Formula, Space group, Case, Theory, Remark, Result
Ba3Lu4O9, No. 146, +1.5% [1-100] uniaxial strain, PET-OMat-S (machine-learned potential), -, energy difference ΔE with respect to the unstrained lattice 1.935 meV atom⁻¹; uniaxial stress (tension positive) 2.503 GPa
AgSbSe, No. 62, -1.6% [001] uniaxial strain, PBEsol, -, energy difference ΔE with respect to the unstrained lattice 0.558 meV atom⁻¹; uniaxial stress (tension positive) -0.379 GPa
NiCuAl4, P3m1, -2% biaxial strain in the (10-10) plane, r²SCAN, doubtful, energy difference ΔE with respect to the unstrained lattice 8.037 meV atom⁻¹
ScGe2, No. 63, (001) in-plane biaxial strain of -0.8%, PET-OMAD-S (machine-learned potential), -, energy difference ΔE with respect to the unstrained lattice 0.998 meV atom⁻¹; avg. in-plane stress (+ = tension) -1.133 GPa
MgAg2SiSe4, No. 121, +1.5% [001] uniaxial strain, PET-MAD-S 1.6 (machine-learned potential), -, energy difference ΔE with respect to the unstrained lattice 0.659 meV atom⁻¹; uniaxial stress (tension positive) 0.564 GPa
WV3O8, Cmmm, -2% biaxial strain in the (001) plane, PET-OMat-S (machine-learned potential), -, energy difference ΔE with respect to the unstrained lattice 7.730 meV atom⁻¹; avg. in-plane stress (+ = tension) -5.819 GPa
Ba4RhAsBrCl, No. 10, +1% [010] uniaxial strain, r²SCAN, -, energy difference ΔE with respect to the unstrained lattice 0.448 meV atom⁻¹; uniaxial stress (tension positive) 0.400 GPa
TaNb9, P4/mmm, +2% biaxial strain in the (001) plane, r²SCAN, doubtful, energy difference ΔE with respect to the unstrained lattice 8.235 meV atom⁻¹
HgP2, No. 194, (0001) in-plane biaxial strain of +3%, r2SCAN+D3(BJ), -, energy difference ΔE with respect to the unstrained lattice 16.12 meV atom⁻¹; avg. in-plane stress (+ = tension) 3.658 GPa
Cu7Ag2, No. 162, sheared by +1.5% between the [0001] and [1-100] axes, MACE-MPA-0 (machine-learned potential), -, energy difference ΔE with respect to the unstrained lattice 0.343 meV atom⁻¹; σ_shear 0.542 GPa
Nb6Cr, No. 12, (010) in-plane biaxial strain of +3%, PET-MAD-S 1.6 (machine-learned potential), -, energy difference ΔE with respect to the unstrained lattice 20.38 meV atom⁻¹; avg. in-plane stress (+ = tension) 6.382 GPa
Al6P2AsSb3, P3m1, -1.5% biaxial strain in the (11-20) plane, vdW-DF3-opt2, -, energy difference ΔE with respect to the unstrained lattice 4.646 meV atom⁻¹; avg. in-plane stress (+ = tension) -1.945 GPa
WRh2Al, No. 123, "+2% equibiaxial strain in (100), other strain components zero", PET-OMat-S (machine-learned potential), -, energy difference ΔE with respect to the unstrained lattice 19.14 meV atom⁻¹; avg. in-plane stress (+ = tension) 10.22 GPa
Fe4Ir, No. 87, (100) in-plane biaxial strain of +2.4%, PBEsol, doubtful, energy difference ΔE with respect to the unstrained lattice 12.49 meV atom⁻¹
Pb2Mg2SSe3, No. 99, (110) in-plane biaxial strain of +1.5%, PET-OMat-S (machine-learned potential), -, energy difference ΔE with respect to the unstrained lattice 3.558 meV atom⁻¹; avg. in-plane stress (+ = tension) 1.422 GPa
cubic Laves phase YbCo2, -, (001) in-plane biaxial strain of +3%, SevenNet-0 (machine-learned potential), -, energy difference ΔE with respect to the unstrained lattice 2.050 meV atom⁻¹; avg. in-plane stress (+ = tension) 0.930 GPa